Simulation summary

MgCdZn₄Se₂Te₄ (C222) by DFT-r2SCAN -> frequency of the lowest Γ-point optical mode (negative values denote imaginary frequencies) 43.14 1/cm, average ε∞ 6.881, long-wavelength refractive index n∞ averaged over polarisation directions 2.623
MoCu2Ag (P4/mmm) by DFT-PBEsol -> frequency of the lowest Γ-point optical mode (negative values denote imaginary frequencies) 94.43 1/cm, phonon-limited basal-plane resistivity at 300 K 9.503 μΩ-cm, 300 K lattice-scattering resistivity along c 21.69 μΩ-cm, EPC constant λ 0.376, electronic mean free path at T = 300 K 9.629 nm